NiZrWN4 (Imma, no. 74) by r2SCAN meta-GGA => volume of the unit cell (28 atoms) 329.0 Å³
AlB2-type molybdenum diboride by MACE-MPA-0 (machine-learned potential) => volume of the unit cell 26.36 Å³, number of atoms in the cell 3
Zn2V3F13 (R-3m, no. 166) by r²SCAN+U => volume of the unit cell (hexagonal axes) 1308 Å³, number of formula units Z 3
Zn2Si2Sb3As (C2, no. 5) by DFT (PBEsol) => volume of the unit cell (16 atoms) 408.2 Å³